H4 Mg1 Sr1 (No. 36)
functional: DFT (r2SCAN)
hole effective mass along a: 0.86 m_e
hole mass along the b-axis: 0.90 m_e
effective mass of holes in the c direction: 0.96 m_e

Fe3 Mg3 O16 P4 (No. 1)
functional: r2SCAN+U
m*_DOS (electrons): 6.4 m_e
effective density of states at the conduction band edge at 300 K: 4e+20 per cm³
E(next same-spin CB) − E(lowest CB): 0.01 eV
ΔE from CBM to opposite-spin CBM: 0.01 eV
hole DOS effective mass: 18 m_e
Nv at 300 K: 1.9e+21 per cm³

SrFe(PO4)F2 (P21/c)
functional: r2SCAN+U
shear elastic modulus: 43.3 GPa
Young's modulus (Y): 113 GPa
Poisson's ratio σ: 0.30
ρ: 4.19 g cm⁻³
bulk modulus B: 90.6 GPa
elastic anisotropy (universal index): 0.54

Mn1 O6 Rh1 Sn1 (No. 102)
functional: r2SCAN+U
energy above the hull (EAH): 80 meV per atom
ρ: 6.47 g cm⁻³
DFT+SOC formation energy: -1.543 eV/atom

Bi1 O8 P2 Rb3 (No. 164)
functional: hybrid DFT (HSE06)
calculated smallest direct band-gap energy Eg,dir: 5.49 eV
calculated band-gap energy (incl. SOC): 4.27 eV
calculated smallest direct gap including spin–orbit coupling (SOC): 4.55 eV

La2CrAl3 (R-3m)
functional: DFT (r2SCAN)
La 5d partial density of states at the Fermi level per eV per La atom: 0.68
La 4f partial density of states at the Fermi level per eV per La atom: 0.10
Cr 3d partial density of states at the Fermi level per eV per Cr atom: 0.42
Al 3p partial density of states at the Fermi level per eV per Al atom: 0.22

Li2 S4 Th1 Tl2 (No. 12)
functional: r2SCAN with spin–orbit coupling
spin splitting of the valence band: 0.00 meV
spin-splitting coefficient αVB: 0.00 eV Å
conduction-band spin splitting: 0.00 meV
linear spin-splitting coefficient of the conduction band: 0.00 eV Å

Ir1 Mn1 Te4 (No. 10)
functional: rVV10
V/N: 26 Å³/atom

Ca3 S4 Sb2 Te2 (No. 166), +1.5% biaxial strain parallel to (0001)
functional: rVV10
minimum optical phonon frequency ω_min at the Γ point (imaginary modes negative): 24.96 cm^-1

Na2CuF4 (P21/c)
functional: r2SCAN+U
μ_Cu: 0.80 μB

Cl1 H2 Hg1 N1 (No. 51), uniaxial strain ε = +0.5% along [010]
functional: HSE06+D3
remark: without LO-TO splitting
highest phonon wavenumber at q = 0 (without LO–TO splitting): 3403 cm^-1

C36 TiCr2 (No. 194)
functional: DFT (r2SCAN)
Ti 3d partial density of states at the Fermi level per eV per Ti atom: 0.31
Cr 3d partial density of states at the Fermi level per eV per Cr atom: 0.54

spinel cadmium indate
functional: hybrid DFT (HSE06)
E_f: -1.5 eV/atom

SrZrF6 (Cmme), interstitial Zr
functional: hybrid DFT (HSE06)
remark: further charges may be stable
charge-state transition level (4+/3+) referenced to the VBM: 4.46 eV
charge-state transition level (4+/3+) under the CBM: 4.26 eV
charge-state transition level (3+/2+) referenced to the VBM: 5.24 eV
charge-state transition level (3+/2+) under the CBM: 3.48 eV
charge-state transition level (2+/1+) referenced to the VBM: 7.25 eV
charge-state transition level (2+/1+) under the CBM: 1.47 eV

Ag2 As1 O6 V1 (No. 2), Mo-for-vanadium substitution (Mo_V)
functional: DD-RSH-CAM
remark: further charges may be stable
charge-state transition level (1+/0) referenced to the VBM: 1.76 eV
charge-state transition level (1+/0) under the CBM: 2.47 eV

Al4 As3 Bi1 (No. 215)
functional: r2SCAN+rVV10
K0: 68 GPa

P3 W2 (No. 187)
functional: DFT-PBEsol
in-plane ρλ product: 20.14 10⁻¹⁶ Ω m²
polycrystalline Poisson's ratio ν (Hill average): 0.283
vL (polycrystal): 5.703 km/s
aggregate shear-wave velocity VS: 3.137 km/s
θD from elastic constants: 418.6 K

C4H10N8O6Sr (P-1)
functional: r2SCAN with spin–orbit coupling
r²SCAN bandgap including SOC: 2.03 eV

non-crystalline SiN1.333, Na-for-Si substitution (Na_Si), ⟨…⟩ over sites
functional: hybrid DFT (HSE06)
remark: this method missed its lab check in oxides; a learned potential made the glass; only 1 of 6 sites gave a value
vertical CTL (-2 → -1) vs. VBM: 0.68 eV
E_CBM − ε_vert(-2→-1): 3.76 eV

K3BiTa2O9 (P-3m1)
functional: DFT (r2SCAN)
energy above the hull (EAH): 22 meV per atom
cohesive energy per atom: 5.45 eV/atom
ρ: 6.97 g cm⁻³
DFT+SOC formation energy: -2.325 eV/atom

calcium metagermanate (CaGeO3) (No. 2), self-trapped hole (STH)
functional: DFT (r2SCAN)
stabilisation energy of the self-trapped state: 1.03 eV
level position above the VBM: 2.88 eV
distortion energy E_dist: 1.85 eV

Al2 C1 Nb2 (No. 164), (01-12) facet
functional: DFT (r2SCAN)
vacuum work function: 4.1 eV

Au1 Ga1 La1 Y1 (No. 216)
functional: DFT (r2SCAN)
L*: 79
CIELAB a* (+ red, − green): -5
b* coordinate in CIELAB colour space: -1
C*ab: 5

Be1 Cd3 S1 Te3 (No. 8), constrained to the BeZn3Te3S lattice
functional: DFT-PBEsol
remark: doubtful
average high-frequency dielectric constant: 8.758
zero-frequency electronic refractive index (directional average): 2.959

Sr(001) deposited on CaF2(110)
functional: r2SCAN+rVV10
remark: this method failed a lab check: a work of adhesion's change between two substrates
interfacial work of separation: 0.620 J/m^2
work of adhesion (lesser of the work of separation and twice the metal surface energy): 0.621 J/m^2
contact angle θ: 61.1 deg

luzonite Cu3AsS4
functional: DFT (r2SCAN)
elastic compliance sum S11 + S12 at 0 K: 10.8 1/TPa
S13 at 0 K: -6.60 1/TPa
S33 at 0 K: 17.5 1/TPa

Bi2 Sb1 Se3 (No. 164)
functional: r2SCAN+rVV10
remark: metallic, and in good metals electrons carry most of the heat
bulk/shear modulus ratio: 1.70
longitudinal elastic wave velocity (vl): 2.91 km/s
sound velocity vT (shear mode): 1.67 km/s
average elastic wave velocity vm: 1.86 km/s
TD: 179 K
theoretical minimum κL: 0.36 W/(m K)

Mn1 Ni1 Te1 (No. 216)
functional: DFT (r2SCAN)
E_f: -0.3 eV/atom

Ba4 Cd4 Ge3 Si1 (No. 107)
functional: SevenNet-0 (machine-learned potential)
minimum optical phonon frequency ω_min at the Γ point (imaginary modes negative): 29.45 cm^-1

infinite-layer SrCuO2 (P4/mmm)
functional: r2SCAN+D3(BJ)
density of states N(E) averaged over approximately EF ± 0.2 eV: 0.172 states/eV per atom
mean carrier speed at the Fermi energy: 6.940 10⁵ m/s

Ni1 P2 S6 (No. 5), T = 600 K
functional: r2SCAN+rVV10
size of cubic forces relative to harmonic forces in per cent for classical thermal motion: 23
four-phonon percentage of the total scattering rate of heat-carrying phonons: 10
wave-like tunneling share of κL in percent: 4

non-crystalline In–Ge–Mg–Al–O (22.7 at.% In, 9 at.% Ge, 5.1 at.% Mg, 2.4 at.% Al and 60.8 at.% O)
functional: r2SCAN+rVV10
remark: a learned potential made the glass
mass density: 5.727 g cm⁻³
Young's modulus (Y): 99.3 GPa
average coordination number of the cations: 5.20
mean bond length: 2.049 Å
ΔEf: -1.98 eV/atom